Simulation summary

- Fe2Si2Th (space group I4/mmm): r²SCAN with spin–orbit coupling Fe orbital moment for magnetization along [110] 0.089 Bohr magnetons
- CoFePt (space group Imm2): r²SCAN with spin–orbit coupling orbital contribution to the Pt magnetic moment with spins oriented along the a axis 0.092 Bohr magnetons, local orbital moment on Co for spin quantisation along the c axis 0.056 Bohr magnetons
- ZrCoPtZn (space group F-43m): r²SCAN with spin–orbit coupling local orbital moment on Pt for spin quantisation along the c axis 0.027 Bohr magnetons, orbital contribution to the Co magnetic moment with spins oriented along the a axis 0.044 Bohr magnetons, orbital contribution to the Pt magnetic moment with spins oriented along the a axis 0.009 Bohr magnetons
- MnRhRuV (space group F-43m): r²SCAN with spin–orbit coupling orbital contribution to the Mn magnetic moment with spins oriented along the a axis 0.013 Bohr magnetons, orbital contribution to the Ru magnetic moment with spins oriented along the a axis -0.006 Bohr magnetons, orbital contribution to the Rh magnetic moment with spins oriented along the a axis 0.017 Bohr magnetons
- CrO6TiV2 (space group R3): r²SCAN with spin–orbit coupling local orbital moment on Cr for spin quantisation along the c axis -0.024 Bohr magnetons, orbital contribution to the Cr magnetic moment with spins oriented along the a axis -0.024 Bohr magnetons
- As2BaCoFe (space group I-4m2): r²SCAN with spin–orbit coupling Fe orbital moment for magnetization along [1 −1 0] 0.070 Bohr magnetons, Co orbital moment for magnetization along [1 −1 0] 0.088 Bohr magnetons, local orbital moment on Co for spin quantisation along the c axis 0.102 Bohr magnetons
- FeIr2 (space group I4/mmm): r²SCAN with spin–orbit coupling Fe orbital moment for magnetization along [110] 0.089 Bohr magnetons, Ir orbital moment for magnetization along [110] -0.012 Bohr magnetons, local orbital moment on Fe for spin quantisation along the c axis 0.079 Bohr magnetons
- Cr4Mn5V (space group P4/mmm): r²SCAN with spin–orbit coupling local orbital moment on V for spin quantisation along the c axis -0.022 Bohr magnetons, orbital contribution to the V magnetic moment with spins oriented along the a axis -0.021 Bohr magnetons
- CaCrIrO6 (space group P-31c): r²SCAN with spin–orbit coupling Cr orbital moment for magnetization along [120] -0.080 Bohr magnetons, O orbital moment for magnetization along [120] 0.008 Bohr magnetons
- As3Co2Mn3Ru (space group Amm2): r²SCAN with spin–orbit coupling μ_orb of Ru (spins ∥ b) -0.012 Bohr magnetons, orbital contribution to the Co magnetic moment with spins oriented along the a axis 0.029 Bohr magnetons, orbital contribution to the Ru magnetic moment with spins oriented along the a axis -0.011 Bohr magnetons
- F6TiV (space group R-3): r²SCAN with spin–orbit coupling local orbital moment on Ti for spin quantisation along the c axis -0.006 Bohr magnetons, local orbital moment on V for spin quantisation along the c axis -0.030 Bohr magnetons, orbital contribution to the Ti magnetic moment with spins oriented along the a axis -0.007 Bohr magnetons, orbital contribution to the V magnetic moment with spins oriented along the a axis -0.031 Bohr magnetons
- Zr3FeZn2 (space group P4/mmm): r²SCAN with spin–orbit coupling local orbital moment on Fe for spin quantisation along the c axis 0.034 Bohr magnetons
- AgCrF4 (space group Cmmm): r²SCAN with spin–orbit coupling μ_orb of Cr (spins ∥ b) -0.030 Bohr magnetons, orbital contribution to the Cr magnetic moment with spins oriented along the a axis -0.029 Bohr magnetons
- CoRhSi (space group P4/nmm): r²SCAN with spin–orbit coupling orbital contribution to the Co magnetic moment with spins oriented along the a axis 0.052 Bohr magnetons
- FeNi2Cu (space group Pmmm): r²SCAN with spin–orbit coupling local orbital moment on Ni for spin quantisation along the c axis 0.039 Bohr magnetons, orbital contribution to the Ni magnetic moment with spins oriented along the a axis 0.037 Bohr magnetons
- B2Co5Mg2Pt (space group P4/mbm): r²SCAN with spin–orbit coupling local orbital moment on Pt for spin quantisation along the c axis 0.119 Bohr magnetons
- Fe2Hf3Nb (space group P4/mmm): r²SCAN with spin–orbit coupling local orbital moment on Fe for spin quantisation along the c axis 0.018 Bohr magnetons
- Co3Ni3Ta2 (space group Pmmm): r²SCAN with spin–orbit coupling local orbital moment on Ta for spin quantisation along the c axis -0.006 Bohr magnetons, orbital contribution to the Ta magnetic moment with spins oriented along the a axis -0.006 Bohr magnetons
- CrF4In (space group C2/m): r²SCAN with spin–orbit coupling orbital magnetic moment of chromium with spins along [0.06 0 1] -0.026 Bohr magnetons
- Co2ZnSn (space group Fm-3m): r²SCAN with spin–orbit coupling local orbital moment on Co for spin quantisation along the c axis 0.038 Bohr magnetons, orbital contribution to the Co magnetic moment with spins oriented along the a axis 0.047 Bohr magnetons
- Ca2CrO6Ta (space group I4/m): r²SCAN with spin–orbit coupling local orbital moment on Cr for spin quantisation along the c axis -0.034 Bohr magnetons, orbital contribution to the Cr magnetic moment with spins oriented along the a axis -0.033 Bohr magnetons
- KCuVCl5 (space group C2/c): r²SCAN with spin–orbit coupling μ_orb of Cu (spins ∥ b) 0.022 Bohr magnetons, μ_orb of V (spins ∥ b) -0.034 Bohr magnetons
- CoFe7 (space group C2/m): r²SCAN with spin–orbit coupling orbital magnetic moment of cobalt with spins along [0.15 0 1] 0.064 Bohr magnetons
- Fe4GaTa (space group F-43m): r²SCAN with spin–orbit coupling orbital contribution to the Ta magnetic moment with spins oriented along the a axis -0.051 Bohr magnetons, orbital contribution to the Fe magnetic moment with spins oriented along the a axis 0.053 Bohr magnetons
- CoCr3Ir4 (space group I4/mmm): r²SCAN with spin–orbit coupling local orbital moment on Co for spin quantisation along the c axis 0.065 Bohr magnetons, orbital contribution to the Co magnetic moment with spins oriented along the a axis 0.076 Bohr magnetons
- Au3Co2Zr3 (space group P-62m): r²SCAN with spin–orbit coupling orbital contribution to the Co magnetic moment with spins oriented along the a axis 0.034 Bohr magnetons
- FeIrMoNi (space group I-4m2): r²SCAN with spin–orbit coupling local orbital moment on Fe for spin quantisation along the c axis 0.057 Bohr magnetons, local orbital moment on Ir for spin quantisation along the c axis 0.025 Bohr magnetons, orbital contribution to the Fe magnetic moment with spins oriented along the a axis 0.066 Bohr magnetons
- Fe2MnSc2 (space group Pmmn): r²SCAN with spin–orbit coupling μ_orb of Sc (spins ∥ b) -0.002 Bohr magnetons
- Co3GaHf2 (space group P63/mmc): r²SCAN with spin–orbit coupling local orbital moment on Co for spin quantisation along the c axis 0.064 Bohr magnetons, orbital contribution to the Hf magnetic moment with spins oriented along the a axis -0.007 Bohr magnetons, orbital contribution to the Co magnetic moment with spins oriented along the a axis 0.095 Bohr magnetons
- C2TaV (space group R-3m): r²SCAN with spin–orbit coupling orbital contribution to the Ta magnetic moment with spins oriented along the a axis -0.003 Bohr magnetons, orbital contribution to the V magnetic moment with spins oriented along the a axis 0.002 Bohr magnetons, orbital magnetic moment of tantalum with spins along [0.50 1 0.14] 0.000 Bohr magnetons, orbital magnetic moment of vanadium with spins along [0.50 1 0.14] -0.002 Bohr magnetons
- CrF4Sr (space group I4/mcm): r²SCAN with spin–orbit coupling orbital contribution to the Cr magnetic moment with spins oriented along the a axis -0.022 Bohr magnetons
- Cr2O4Ti (space group I41/amd): r²SCAN with spin–orbit coupling local orbital moment on Cr for spin quantisation along the c axis -0.029 Bohr magnetons